* La₅AuGe₂ in I4/mcm, #140: DFT-r2SCAN E_form -0.74 eV atom⁻¹
* Lu₂Ge₂O₇ in C2/m, #12: r²SCANh E_form -2.83 eV atom⁻¹
* La₂Fe₂Al₂C in C2/m, #12: DFT-PBEsol E_form -0.30 eV atom⁻¹
* Y2Rh3Cu in R-3m: OFR2 (remark: doubtful: it includes the strain energy of another functional's geometry) E_form -0.63 eV atom⁻¹
* HfZr₂Pd in P4mm, #99: DFT-r2SCAN E_form -0.35 eV atom⁻¹
* In₂CrZr₂S₆ in C2/m, #12: DFT-r2SCAN E_form -1.23 eV atom⁻¹
* ScPtAl in P-62m: DFT-r2SCAN E_form -1.21 eV atom⁻¹
* LaZn₂Al₂ in I4/mmm, #139: DFT (LDA) E_form -0.49 eV atom⁻¹
* Y₄ZnGa₃ in Pmm2, #25: DFT-r2SCAN E_form -0.65 eV atom⁻¹
* Li₄TeO₅ in I4/m, #87: DFT-PBEsol E_form -1.79 eV atom⁻¹
* KTlCr2O8 in P-3: DFT-r2SCAN E_form -1.68 eV atom⁻¹
* Sn₄Ge₅Si₅ in R3m, #160: PET-OMat-S (machine-learned potential) E_form 0.11 eV atom⁻¹
* BaPbSe₂ in R3̄m, #166: DFT-PBEsol E_form -1.27 eV atom⁻¹
* Pd₂Cu in I4/mmm, #139: r²SCAN+SOC (remark: doubtful: it includes the strain energy of another functional's geometry) E_form -0.08 eV atom⁻¹
* C₇H₇N₂NdO₈ in P1̄, #2: r²SCAN+rVV10 E_form -1.02 eV atom⁻¹
* Pd₆AgAu₃Sn₂ in Cm, #8: DFT-HSE06 E_form -0.43 eV atom⁻¹
* C₄₀H₂₈MnN₂O₆ in P1̄, #2: r²SCAN+rVV10 E_form -0.14 eV atom⁻¹
* WPtCu in P4/nmm, #129: DFT (LDA) E_form -0.16 eV atom⁻¹
* Pd₅Si₂F₂ in P1̄, #2: DFT-r2SCAN E_form -1.28 eV atom⁻¹
* Cu₂AgAu₂ in P4/mbm, #127: DFT-r2SCAN E_form 0.00 eV atom⁻¹
* monoclinic Gd2O3 in C2/m: DFT-r2SCAN E_form -3.70 eV atom⁻¹; vs measured: formation enthalpy -1815.6 kJ/mol (monoclinic, 298 K)
* Rb₂CuMgCl₅ in Cmc2₁, #36: r²SCAN+rVV10 E_form -1.90 eV atom⁻¹
* Y₂Ni₄IrGe₃ in P4̄m2, #115: DFT-r2SCAN E_form -0.61 eV atom⁻¹
* Ca₂AlMoO₆ in P2₁/c, #14: r²SCAN+U E_form -2.98 eV atom⁻¹